Calculated properties

At the r²SCAN+rVV10 level, C₁₇H₁₅NO in P-1, #2 shows a N 2p PDOS per atom integrated over occupied states of 3.7 and a N 2p-band center vs. VBM (occupied states) of -6.63 eV.
According to r²SCAN, Nb3Si2 in P4/mbm has an intraband plasma frequency of 4.01 eV, a root-mean-square Fermi velocity of 3.78 ×10⁵ m/s, a ρ·λ of 13.1 ×10⁻¹⁶ Ω m², a minimum plasma frequency of 3.02 eV, a maximum Drude plasma frequency of 4.42 eV and a ρ0λ along the best axis of 11.5 ×10⁻¹⁶ Ω m².
At the r²SCAN level, K on InP(001) shows an interfacial energy per unit area (γ_int) of -0.255 J/m^2.
According to r²SCAN+rVV10, K₃CeSn₂Se₆ (potassium cerium tin selenide) in C2/m, #12 has a ΔEf of -1.23 eV/atom.